compound & space group & method & result \\
\hline
alpha′-CoFe & - & AM05 & volume of the unit cell (2 atoms) 21.85 Å³ \\
ZrIr2In & P4/mmm & vdW-DF3-opt1 & volume of the unit cell (Z = 1) 67.89 Å³ \\
HgGa4As4S & R3m & MACE-MPA-0 (machine-learned potential) & volume of the unit cell (hexagonal axes) 731.6 Å³; number of formula units Z 3; volume per atom 24.39 Å³ \\
Mg2Zr2Al & I4/mmm & revTPSS & volume of the unit cell (10 atoms) 208.5 Å³; volume per atom 20.85 Å³ \\
Ta3NbSe8 & R-3m & LDA & volume of the unit cell (hexagonal axes, 36 atoms) 758.1 Å³ \\
Hf3TiCN3 & Pm-3m & OFR2 & volume of the unit cell (Z = 1) 89.94 Å³ \\
CaPdAg3 & P21/m & r2SCAN & volume of the unit cell (Z = 2) 189.1 Å³ \\
Th2TcAl3 & R-3m & r2SCAN & volume of the unit cell (hexagonal axes, 18 atoms) 367.2 Å³ \\
zinc blende SiGe & F-43m & PW91 & volume of the unit cell 179.0 Å³; number of formula units Z 4; volume per atom 22.37 Å³ \\
Cu2GeTe2 & R-3m & rev-vdW-DF2 & volume of the unit cell (hexagonal axes) 336.4 Å³; number of atoms in the cell 15 \\
BaLaAlTiO6 & F-43m & HSE06 & volume of the unit cell 468.0 Å³; number of atoms in the cell 40; volume per atom 11.70 Å³ \\
BiVO4 & Cmmm & PET-OMat-S (machine-learned potential) & volume of the unit cell (Z = 2) 160.0 Å³; volume per atom 13.33 Å³ \\